Computed values

| formula | symmetry | system | theory | remark | result |
|---|---|---|---|---|---|
| ordered LaGe0.5Si0.5 | Cmc21, orthorhombic | - | r²SCAN | - | optical reflectivity R at 450 nm 42 %; optical reflectivity R at 550 nm 44 %; optical reflectivity R at 633 nm 45 %; optical reflectivity R at 650 nm 45 % |
| DyFe4Al8 | I4/mmm, tetragonal | - | r²SCAN | - | imaginary dielectric function ε2 (interband only) at 0.5 eV 56; imaginary dielectric function ε2 (interband only) at 0.75 eV 37; imaginary dielectric function ε2 (interband only) at 1 eV 32; imaginary dielectric function ε2 (interband only) at 1.25 eV 28; imaginary dielectric function ε2 (interband only) at 1.5 eV 22; imaginary dielectric function ε2 (interband only) at 2 eV 17 |
| Ba4InO | Cmcm, orthorhombic | - | r2SCAN+rVV10 | - | density of states at the Fermi level 0.20 per eV per atom |
| C2H3N3O5SZn2 | Pnma, orthorhombic | - | r2SCAN+rVV10 | - | shortest O–H bond length 0.98 Å; shortest C–H bond length 1.08 Å; shortest C–N bond length 1.32 Å; shortest O–S bond length 1.46 Å; shortest Zn–O bond length 1.95 Å |
| BaZnS2 | Pnma, orthorhombic | electron transport | HSE06 + spin-orbit coupling | - | S (600 K, doping 1e+18 cm⁻³) -488 uV/K; S (600 K, doping 1e+19 cm⁻³) -293 uV/K; S (600 K, doping 1e+20 cm⁻³) -123 uV/K |
| BaCuV2O7 | Pnma, orthorhombic | - | r2SCAN+U | - | formation energy relative to the convex hull 0.0 meV per atom; calculated density 4.43 g/cm3 |
| LiPbVCl6 | P312 | - | r2SCAN+U | - | mh (∥ ab) 6.5 m_0; c-axis hole effective mass 14 m_0 |
| Na2Te2O5 | C2/c | interstitial Na, in the growth that favours it most | r2SCAN with HSE06 band edges | further charges may be stable | E_form (EF at midgap) 1.42 eV |